DFT results

[PET-OMat-S (machine-learned potential)] Zr5MnRh4 (No. 123): volume of the unit cell = 174.8 Å³, number of formula units Z = 1, volume per atom = 17.48 Å³
[DFT (r2SCAN)] Y3TiFe8 (No. 160): volume of the conventional unit cell (hexagonal axes) = 569.2 Å³, number of formula units Z = 3
[DFT-PBEsol] Mo2Co3Al (No. 65): unit-cell volume = 145.9 Å³, number of atoms in the cell = 12, volume per atom = 12.16 Å³
[DFT (LDA)] Ga2Cd3SnO8 (No. 8): unit cell volume (Z = 2) = 342.3 Å³
[r²SCAN+rVV10] CsCaYBr6 (No. 163): volume of the unit cell = 725.9 Å³, number of atoms in the cell = 18
[r²SCAN+SOC] zinc-blende SrO (F-43m): unit cell volume (Z = 4) = 174.1 Å³, volume per atom = 21.77 Å³
[DFT (r2SCAN)] delta′-Ti2N (I41/amd): unit-cell volume (12 atoms) = 151.0 Å³
[DFT (r2SCAN)] KAgHfSeS2 (No. 11): unit cell volume (Z = 2) = 289.1 Å³, volume per atom = 24.09 Å³
[r²SCAN+rVV10] BaCdAsF (No. 129): unit cell volume = 183.7 Å³, number of formula units Z = 2
[DFT (r2SCAN)] Mg3ZnO4 (No. 123): volume of the conventional unit cell = 75.05 Å³, number of formula units Z = 1
[r²SCAN-L] ReAlGe (P4/nmm): cell volume V = 86.60 Å³, number of atoms in the cell = 6
[DFT (r2SCAN)] Sr4CaTe5 (No. 139): cell volume V = 734.1 Å³, number of formula units Z = 2, volume per atom = 36.71 Å³
[vdW-DF2] LaYRh6Sn4 (P6/mmm): cell volume (12 atoms) = 267.2 Å³
[SevenNet-l3i5 (machine-learned potential)] SnCd2Se2Te (No. 156): unit cell volume (6 atoms) = 159.2 Å³, volume per atom = 26.53 Å³
[DFT (r2SCAN)] TaNbC2 (Pmmn): volume of the unit cell (8 atoms) = 89.48 Å³
[HISS+SOC] RbCsAg3AuP2 (No. 8): cell volume V = 529.8 Å³, number of atoms in the cell = 16